Simulation summary

Formula, Symmetry, Case, Functional, Remark, Result, measured
Na2CuV2F14, #2, -, r²SCAN+U+rVV10, -, density 3.32 g/cc; E_hull (compound itself excluded from the hull) 20 meV per atom, -
Ca2CoMnO5, #46, -, r²SCAN+U, -, density 4.17 g/cc; total DOS at the Fermi energy 0.055 per eV per atom, -
PbWO3(TeO3), #8, -, DFT-r2SCAN, -, static dielectric constant 19, -
TaMoSb, #129, -, DFT-r2SCAN, -, ΔE_f 0.1 eV atom⁻¹, -
CuPN2, #122, -, DD-r²SCANH with spin-orbit coupling, -, offset of the lowest direct gap above the band gap computed with DD-r²SCANH 0.28 eV, -
CsPtGa, P4/nmm, -, DFT-PBE, -, density 5.81 g/cc; cohesive energy 3.33 eV atom⁻¹; total DOS at the Fermi energy 0.24 per eV per atom, -
Ag6InSn, #123, "Al-for-Sn substitution, site fraction 1/4", DFT-PBEsol, doubtful: it includes the strain energy of another functional's geometry, substitution energy -0.2 eV, -
Cs2SnS3, C2/m, -, r²SCANh, -, calculated minimum vertical gap between the valence and conduction bands 3.52 eV; calculated SOC-corrected band gap 3.52 eV; density 3.58 g/cc; E_hull (compound itself excluded from the hull) -33 meV per atom, -
YScAl2N4, #166, -, DFT-PBE, doubtful: it includes the strain energy of another functional's geometry, ΔE_f -1.3 eV atom⁻¹, -
YSc3AlInAs6, Pmm2, -, SevenNet-l3i5 (machine-learned potential), -, G_H 29.46 GPa; Hill-averaged Young's modulus 78.17 GPa, -
hcp technetium, #194, -, DFT-PBEsol, -, electron-phonon resistivity at 300 K 14 μΩ-cm, resistivity 23 μΩ cm
GaAl2N3, P3m1, "-3% biaxial strain in the (0001) plane, other dimensions held", rSCAN, -, "total energy per atom referenced to zero strain 34.78 meV per atom; average in-plane normal stress (+ tensile, − compressive) -18.31 GPa", -
KTaWO6, P41, -, DFT-r2SCAN, -, density 5.92 g/cc; E_hull (compound itself excluded from the hull) 10 meV per atom; cohesive energy 6.44 eV atom⁻¹, -
NbRuNiAl, P4mm, -, DFT (LDA), -, "near-Fermi-level density of states (DOS, window half-width ≈ 0.2 eV) 0.856 states/eV per atom; average Fermi velocity 3.441 10⁵ m/s", -
InSeI, P63mc, -, r²SCAN+rVV10, -, E_hull (compound itself excluded from the hull) 28 meV per atom, -
K2MnO3, I212121, -, r²SCAN+U, -, density 3.37 g/cc, K2MnO3 (phase not stated): density 3.071 g/cm³ (298 K)
Al2PAs, P3m1, +1.2% biaxial strain in the (11-20) plane, DFT-PBEsol, -, lowest Γ-point phonon frequency excluding acoustic modes (imaginary reported as negative) 85.11 1/cm; direction-averaged lattice contribution to the thermal conductivity at 300 K 44.52 W/(m K); phonon thermal conductivity perpendicular to the c-axis at 300 K 49.58 W/(m K); lattice contribution to the c-axis thermal conductivity at 300 K 34.41 W/(m K); mean κ_lat of the monoisotopic crystal at T = 300 K 44.52 W/(m K), -
TiNb3, #123, -, DFT-PBEsol, -, second-order elastic constant C13 131.1 GPa; second-order elastic constant C33 210.6 GPa; second-order elastic constant C44 3.47 GPa; intraband plasma frequency ω_p (isotropic average) 7.184 eV; unscreened plasma energy in the basal plane 7.398 eV; c-axis Drude plasma frequency 6.735 eV, -
Li5Al6H4, R-3m, -, r²SCAN+rVV10, -, E_hull (compound itself excluded from the hull) 37 meV per atom, -
YbBeF4, #88, -, DFT-r2SCAN, -, ΔE_f -3.8 eV atom⁻¹, -
HgIn, R-3m, -, DFT-r2SCAN, -, ΔE_f 0.0 eV atom⁻¹, -
Pt2CuAl, #119, -, SevenNet-l3i5 (machine-learned potential), -, G_H 29.34 GPa; Hill-averaged Young's modulus 83.64 GPa; second-order elastic constant C11 227.2 GPa; second-order elastic constant C12 201.1 GPa; second-order elastic constant C13 151.9 GPa; second-order elastic constant C33 227.8 GPa, -
TlCuZrS3, #63, -, "a calculation of effective masses (r²SCAN on HSE06's structure, without spin-orbit coupling)", or more, hole effective mass in the heaviest direction 50 m₀, -
ZrCoAs, #216, -, DFT-r2SCAN, -, directional harmonic mean hole mass ⟨1/m_h*⟩⁻¹ 1.179 m₀; G_H 89.48 GPa; Hill-averaged Young's modulus 227.1 GPa; second-order elastic constant C11 298.0 GPa; second-order elastic constant C12 96.70 GPa, -
WHfN2, #187, -, DFT-r2SCAN, -, lowest Γ-point phonon frequency excluding acoustic modes (imaginary reported as negative) 126.0 1/cm, -
ordered Cd0.5Zn0.5Cl2, #12, under +1.5% shear between [010] and [001], PBE+D3(BJ), -, calculated smallest direct gap 3.846 eV, -
PdIF, I4mm, -, rev-vdW-DF2, -, density 4.99 g/cc; E_hull (compound itself excluded from the hull) 96 meV per atom, -
Pd6CdZn, P4/mmm, -, DFT-r2SCAN, -, shear modulus μ 43 GPa; Young's modulus (Y) 119 GPa, -
TiGa2, I4/mmm, -, DFT-PBEsol, -, basal-plane resistivity scaling figure of merit (ρ_0λ) 10.25 10⁻¹⁶ Ω m²; ρλ along the c-axis 15.04 10⁻¹⁶ Ω m², -
BaCuB2O5, C2, -, DFT-r2SCAN, the magnetic order is undecided, largest site-resolved magnetic moment 0.67 μB; saturation magnetization 0.10 T; energy of the lowest non-ferromagnetic order relative to the ferromagnetic state 0.0 meV per magnetic atom, -
DyCuW2O8, #2, -, DFT-r2SCAN, 4f moments left out, net magnetic moment μ 0.0 μB/atom, -
titanium trialuminide, #123, -, DFT (LDA), -, mean atomic volume 16 A^3/atom, -